Crystal  Symmetry  Case  Method  Remark  Result
LuCuCoP2  I-4m2, tetragonal  -  hybrid DFT (HSE06)  doubtful: it includes the strain energy of another functional's geometry  E_f -0.7 eV per atom
MgSbO2F  P21/m, monoclinic  under uniaxial strain of -2% in the [001] direction  r2SCAN+rVV10  -  d_max from Mg to its first coordination shell 2.129 Å; avg. transverse strain εT 0.873 %